Calculated properties

When SeS2 [C2] is calculated with r²SCAN+rVV10, the electron density-of-states effective mass is 1.2 m₀, the N<sub>C</sub> (300 K) is 3.4e+19 cm⁻³, the E<sub>CB2</sub> − E<sub>CB1</sub> is 0.02 eV, the effective mass of holes is 0.64 m₀, the hole density-of-states effective mass is 1.6 m₀ and the N<sub>v</sub> at 300 K is 5.2e+19 cm⁻³.
When ScBiO<sub>4</sub> [Cmmm, no. 65] is calculated with r2SCAN, the electron density-of-states effective mass is 0.27 m₀, the N<sub>C</sub> (300 K) is 3.5e+18 cm⁻³, the E<sub>CB2</sub> − E<sub>CB1</sub> is 4.40 eV, the effective mass of holes is 1.8 m₀, the hole density-of-states effective mass is 1.7 m₀ and the N<sub>v</sub> at 300 K is 5.8e+19 cm⁻³.
We ran r2SCAN on antiperovskite Ca<sub>3</sub>PN [Pnma, no. 62] and found that its electron density-of-states effective mass is 0.60 m₀, its N<sub>C</sub> (300 K) is 1.2e+19 cm⁻³, its E<sub>CB2</sub> − E<sub>CB1</sub> is 0.03 eV, its effective mass of holes is 0.86 m₀, its hole density-of-states effective mass is 1.2 m₀ and its N<sub>v</sub> at 300 K is 3.5e+19 cm⁻³.
When alpha-FeMoO₄ [C2/m] is calculated with r²SCAN+U, the electron density-of-states effective mass is 7.4 m₀, the N<sub>C</sub> (300 K) is 5.1e+20 cm⁻³, the energy distance to the next-lowest conduction band with the same spin orientation is 0.00 eV, the effective mass of holes is 12 m₀, the hole density-of-states effective mass is 6.4 m₀ and the N<sub>v</sub> at 300 K is 4.1e+20 cm⁻³.
When Y<sub>2</sub>PbBr<sub>2</sub> [R-3m, no. 166] is calculated with r²SCAN+rVV10, the electron density-of-states effective mass is 1.6 m₀, the N<sub>C</sub> (300 K) is 5.1e+19 cm⁻³, the E<sub>CB2</sub> − E<sub>CB1</sub> is 1.36 eV, the effective mass of holes is 0.75 m₀, the hole density-of-states effective mass is 1.8 m₀ and the N<sub>v</sub> at 300 K is 6.1e+19 cm⁻³.
When Nb<sub>4</sub>Mg<sub>2</sub>K<sub>2</sub>O<sub>13</sub> [C2/m, no. 12] is calculated with r2SCAN, the electron density-of-states effective mass is 6.9 m₀, the N<sub>C</sub> (300 K) is 4.5e+20 cm⁻³, the E<sub>CB2</sub> − E<sub>CB1</sub> is 0.94 eV, the effective mass of holes is 6.7 m₀, the hole density-of-states effective mass is 8.6 m₀ and the N<sub>v</sub> at 300 K is 6.3e+20 cm⁻³.
When PbK<sub>2</sub>Cl<sub>4</sub>F<sub>2</sub> [C2/m, no. 12] is calculated with r²SCAN+rVV10, the electron density-of-states effective mass is 0.75 m₀, the N<sub>C</sub> (300 K) is 1.6e+19 cm⁻³, the E<sub>CB2</sub> − E<sub>CB1</sub> is 4.54 eV, the effective mass of holes is 1.6 m₀, the hole density-of-states effective mass is 2.7 m₀ and the N<sub>v</sub> at 300 K is 1.1e+20 cm⁻³.
We ran r²SCAN+U on FeNa<sub>5</sub>F<sub>8</sub> [Cmmm, no. 65] and found that its electron density-of-states effective mass is 39 m₀, its N<sub>C</sub> (300 K) is 6.1e+21 cm⁻³, its energy distance to the next-lowest conduction band with the same spin orientation is 0.00 eV, its absolute energy difference between the majority- and minority-spin conduction band edges is 2.63 eV, its effective mass of holes is 21 m₀ and its hole density-of-states effective mass is 11 m₀.
We ran r²SCAN+rVV10 on BiAgBa<sub>2</sub> [Fm-3m, no. 225] and found that its electron density-of-states effective mass is 0.88 m₀, its N<sub>C</sub> (300 K) is 2.1e+19 cm⁻³, its E<sub>CB2</sub> − E<sub>CB1</sub> is 0.58 eV, its effective mass of holes is 0.21 m₀, its hole density-of-states effective mass is 1.0 m₀ and its N<sub>v</sub> at 300 K is 2.6e+19 cm⁻³.
We ran r2SCAN on Zn<sub>3</sub>V<sub>2</sub>O<sub>18</sub>P<sub>4</sub> [Fmm2, no. 42] and found that its electron density-of-states effective mass is 4.4 m₀, its N<sub>C</sub> (300 K) is 2.3e+20 cm⁻³, its E<sub>CB2</sub> − E<sub>CB1</sub> is 0.18 eV, its effective mass of holes is 13 m₀, its hole density-of-states effective mass is 8.7 m₀ and its N<sub>v</sub> at 300 K is 6.4e+20 cm⁻³.
When Ag<sub>6</sub>Si<sub>2</sub>O<sub>7</sub> [P2<sub>1</sub>, no. 4] is calculated with r2SCAN, the electron density-of-states effective mass is 0.59 m₀, the N<sub>C</sub> (300 K) is 1.1e+19 cm⁻³, the E<sub>CB2</sub> − E<sub>CB1</sub> is 0.40 eV, the effective mass of holes is 4.1 m₀, the hole density-of-states effective mass is 3.1 m₀ and the N<sub>v</sub> at 300 K is 1.4e+20 cm⁻³.
We ran r2SCAN on TaAgCa<sub>2</sub>O<sub>6</sub> [P2<sub>1</sub>/m, no. 11] and found that its electron density-of-states effective mass is 1.9 m₀, its N<sub>C</sub> (300 K) is 6.5e+19 cm⁻³, its E<sub>CB2</sub> − E<sub>CB1</sub> is 1.02 eV, its effective mass of holes is 1.6 m₀, its hole density-of-states effective mass is 3.9 m₀ and its N<sub>v</sub> at 300 K is 1.9e+20 cm⁻³.
When TaY<sub>6</sub>O<sub>12</sub> [R-3, no. 148] is calculated with r2SCAN, the electron density-of-states effective mass is 6.0 m₀, the N<sub>C</sub> (300 K) is 3.6e+20 cm⁻³, the energy distance to the next-lowest conduction band with the same spin orientation is 4.06 eV, the effective mass of holes is 7.3 m₀, the hole density-of-states effective mass is 8.8 m₀ and the N<sub>v</sub> at 300 K is 6.5e+20 cm⁻³.
We ran r²SCAN+rVV10 on NpTmTl<sub>2</sub>Se<sub>4</sub> [P2/m, no. 10] and found that its electron density-of-states effective mass is 1.5 m₀, its N<sub>C</sub> (300 K) is 4.5e+19 cm⁻³, its energy distance to the next-lowest conduction band with the same spin orientation is 0.00 eV, its effective mass of holes is 0.74 m₀, its hole density-of-states effective mass is 3.5 m₀ and its N<sub>v</sub> at 300 K is 1.7e+20 cm⁻³.
We ran r2SCAN on Na2Ag2PuSe4 [C2/m] and found that its electron density-of-states effective mass is 10 m₀, its N<sub>C</sub> (300 K) is 8.4e+20 cm⁻³, its energy distance to the next-lowest conduction band with the same spin orientation is 0.08 eV, its effective mass of holes is 1.2 m₀, its hole density-of-states effective mass is 2.6 m₀ and its N<sub>v</sub> at 300 K is 1e+20 cm⁻³.
When Zn<sub>2</sub>Tl<sub>3</sub>NaF<sub>8</sub> [P-3m1, no. 164] is calculated with r2SCAN, the electron density-of-states effective mass is 1.4 m₀, the N<sub>C</sub> (300 K) is 4.2e+19 cm⁻³, the E<sub>CB2</sub> − E<sub>CB1</sub> is 0.93 eV, the effective mass of holes is 4.0 m₀, the hole density-of-states effective mass is 10 m₀ and the N<sub>v</sub> at 300 K is 8.3e+20 cm⁻³.